Computed values

DFT-r2SCAN run on Ca2PdGe3 (P6/mmm) finished: volume of the unit cell = 262.2 Å³, number of atoms in the cell = 12